Formula & Space group & Method & Result \\
\hline
trigonal Ni(BrO$_4$)$_2$·6H$_2$O & P$\bar{3}$ & r2SCAN+rVV10 and HSE06 & high-frequency relative permittivity 2.54; optical index n 1.59; double refraction 0.002; electronic zero-frequency reflectivity R(0) 0.053; α$_{el}$ 21.1 Å³ per formula unit; ω$_{LO}$,max 3675 1/cm \\
monoclinic ZrI$_4$ & C2/c & HSE06 & high-frequency relative permittivity 4.79; optical index n 2.19; double refraction 0.122; electronic zero-frequency reflectivity R(0) 0.139; α$_{el}$ 27.1 Å³ per formula unit \\
orthorhombic La$_2$InSbO$_7$ & Imma & r2SCAN & high-frequency relative permittivity 4.18; ionic dielectric constant ε$_{ion}$ 13.0; optical index n 2.05; double refraction 0.007; electronic zero-frequency reflectivity R(0) 0.118; α$_{el}$ 19.1 Å³ per formula unit \\
monoclinic RbMnF$_4$ & P2$_1$/c & r2SCAN+U and HSE06 & high-frequency relative permittivity 2.30; ionic dielectric constant ε$_{ion}$ 4.15; optical index n 1.52; double refraction 0.020; electronic zero-frequency reflectivity R(0) 0.042; α$_{el}$ 6.64 Å³ per formula unit \\
orthorhombic perovskite YCoO$_3$ & - & r2SCAN+U & high-frequency relative permittivity 6.44; ionic dielectric constant ε$_{ion}$ 9.22; optical index n 2.54; double refraction 0.060; electronic zero-frequency reflectivity R(0) 0.189; α$_{el}$ 7.89 Å³ per formula unit \\
monoclinic La$_2$SiO$_4$(CN$_2$) & P2$_1$/c & HSE06 & high-frequency relative permittivity 3.69; optical index n 1.92; double refraction 0.146; electronic zero-frequency reflectivity R(0) 0.100; α$_{el}$ 15.2 Å³ per formula unit \\
monoclinic C$_4$H$_7$KO$_6$ & Cc & r2SCAN and r2SCAN+rVV10 & high-frequency relative permittivity 2.35; ionic dielectric constant ε$_{ion}$ 2.21; optical index n 1.53; double refraction 0.089; electronic zero-frequency reflectivity R(0) 0.044; α$_{el}$ 12.8 Å³ per formula unit \\
monoclinic Na$_2$MgGeO$_4$ & Pc & r2SCAN & high-frequency relative permittivity 2.59; ionic dielectric constant ε$_{ion}$ 2.79; optical index n 1.61; double refraction 0.013; electronic zero-frequency reflectivity R(0) 0.055; α$_{el}$ 8.83 Å³ per formula unit \\